Computed values

| formula | symmetry | functional | result |
|---|---|---|---|
| Mg32Si15As | Im-3m | r2SCANh | unit cell volume 2028 Å³; number of atoms in the cell 96 |
| Li3H2At | I4/mmm | PET-MAD-S 1.6 (machine-learned potential) | unit cell volume 183.2 Å³; number of atoms in the cell 12 |
| Pb2STe | I-42d | DFT (r2SCAN) | unit-cell volume 663.7 Å³; number of formula units Z 4; volume per atom 41.48 Å³ |
| MoTa3N2 | P3m1 | AM05 | conventional cell volume 77.35 Å³; number of atoms in the cell 6 |